Computed values

| crystal | space group | functional | bulk modulus [GPa] |
|---|---|---|---|
| La<sub>2</sub>Rh<sub>4</sub>AuSb<sub>3</sub> | P-4m2 | r²SCAN | 127 |